DFT results

Cd2GeSe4 (Ama2, no. 40) / MACE-MPA-0 (machine-learned potential) / unit-cell volume 815.5 Å³ / number of formula units Z 4
Hg4Br5ClI2 (Fmm2) / r2SCAN+D3(BJ) / unit-cell volume (48 atoms) 1643 Å³
Mg6IrAg2 (P-3m1, no. 164) / PET-OMAD-S (machine-learned potential) / unit-cell volume (Z = 1) 163.3 Å³
AlBNP (P3m1, no. 156) / LDA / unit-cell volume 44.83 Å³ / number of atoms in the cell 4
Pb3SnTe4 (Cmmm, no. 65) / r2SCAN / unit-cell volume 548.4 Å³ / number of formula units Z 2
RuRh2Ga3 (P4/mmm, no. 123) / PBEsol / unit-cell volume (6 atoms) 80.85 Å³ / volume per atom 13.47 Å³
CoNi2Si6 (I4/mmm, no. 139) / revPBE / unit-cell volume (18 atoms) 238.7 Å³ / volume per atom 13.26 Å³
lithium peroxide (C2/m, no. 12) / r2SCAN / unit-cell volume 69.88 Å³ / number of atoms in the cell 8
(NO2)BF4 (P1, no. 1) / optB86b-vdW / unit-cell volume 96.40 Å³ / number of formula units Z 1
tetragonal Heusler Rh2FeSn / revPBE+D3 / unit-cell volume (Z = 2) 116.7 Å³ / volume per atom 14.59 Å³
ZrTiPt2Si2 (Pmn21) / PBEsol / unit-cell volume (12 atoms) 184.0 Å³
ordered AlAs0.75Sb0.25 (Pm, no. 6) / GFN1-xTB (tight binding) / unit-cell volume 180.0 Å³ / number of atoms in the cell 8
BiIrO3 (Pnma, no. 62) / r2SCAN+rVV10 / unit-cell volume 243.6 Å³ / number of formula units Z 4
Mg2TiRh4In (P4/mmm, no. 123) / r2SCAN / unit-cell volume 120.2 Å³ / number of formula units Z 1 / volume per atom 15.02 Å³
Ca2Sc3S6 (C2/m) / r2SCAN / unit-cell volume (22 atoms) 471.9 Å³
SnGe6Se3Te4 (R3m) / r2SCAN+rVV10 / unit-cell volume (hexagonal axes) 1087 Å³ / number of atoms in the cell 42